With r2SCAN, we obtain for tetragonal Pr4Si2O7Se3 [I41/amd, No. 141] an elastic constant (C11) of 195 GPa, an elastic constant (C12) of 74.3 GPa, an elastic constant (C13) of 67.7 GPa, an elastic constant (C33) of 189 GPa, an elastic constant (C44) of 38.7 GPa and an elastic constant (C66) of 57.4 GPa.